DFT results

When amorphous Si1O1.71N0.19 on Si is calculated with dielectric-dependent PBE0 (remark: a learned potential made the glass; this method failed its lab check), the theoretical insulator bandgap E$_{g}$ is 8.546 eV. When amorphous Sr0.8Al0.2O0.8N0.2 on 4H-SiC is calculated with dielectric-dependent PBE0 (remark: a learned potential made the glass), the theoretical insulator bandgap E$_{g}$ is 2.614 eV. We ran dielectric-dependent PBE0 on the 4H-SiC/a-Ga$_{0.9}$In$_{0.1}$O$_{1.5}$ interface (remark: a learned potential made the glass) and found that its theoretical insulator bandgap E$_{g}$ is 4.326 eV. When the GaN/a-P$_{0.9}$La$_{0.1}$O$_{2.4}$ interface is calculated with dielectric-dependent PBE0 (remark: a learned potential made the glass), the theoretical insulator bandgap E$_{g}$ is 8.620 eV. We ran dielectric-dependent PBE0 on amorphous Si0.8B0.2O1.9 on GaN (remark: a learned potential made the glass) and found that its theoretical insulator bandgap E$_{g}$ is 10.1 eV. We ran dielectric-dependent PBE0 on the GaN/a-Y$_{2}$O$_{3}$ interface (remark: a learned potential made the glass) and found that its theoretical insulator bandgap E$_{g}$ is 5.46 eV. We ran dielectric-dependent PBE0 on the GaN/a-La$_{0.6}$Al$_{0.4}$O$_{1.09}$N$_{0.27}$ interface (remark: a learned potential made the glass) and found that its theoretical insulator bandgap E$_{g}$ is 4.430 eV. We ran dielectric-dependent PBE0 on amorphous Al2Ca2O5 on GaN (remark: a learned potential made the glass) and found that its theoretical insulator bandgap E$_{g}$ is 6.35 eV. When the 4H-SiC/a-Si$_{0.7}$Ti$_{0.3}$O$_{2}$ interface is calculated with dielectric-dependent PBE0 (remark: a learned potential made the glass), the theoretical insulator bandgap E$_{g}$ is 7.212 eV. When the 1L MoSe$_{2}$/a-Lu$_{0.7}$Zr$_{0.3}$O$_{1.65}$ interface is calculated with dielectric-dependent PBE0 (remark: a learned potential made the glass; this method failed its lab check), the theoretical insulator bandgap E$_{g}$ is 5.824 eV. When the 4H-SiC/a-Al$_{0.5}$Pr$_{0.5}$O$_{1.29}$N$_{0.14}$ interface is calculated with dielectric-dependent PBE0 (remark: a learned potential made the glass; 4f levels left out), the theoretical insulator bandgap E$_{g}$ is 5.129 eV. We ran dielectric-dependent PBE0 on amorphous Al0.9Si0.1O1.33N0.15 on GaN (remark: a learned potential made the glass) and found that its theoretical insulator bandgap E$_{g}$ is 6.581 eV. When amorphous AlYO3 on GaAs is calculated with dielectric-dependent PBE0 (remark: a learned potential made the glass; this method failed its lab check), the theoretical insulator bandgap E$_{g}$ is 6.418 eV. We ran dielectric-dependent PBE0 on the 4H-SiC/a-Ta$_{0.8}$Zr$_{0.2}$O$_{2.4}$ interface (remark: a learned potential made the glass) and found that its theoretical insulator bandgap E$_{g}$ is 5.563 eV.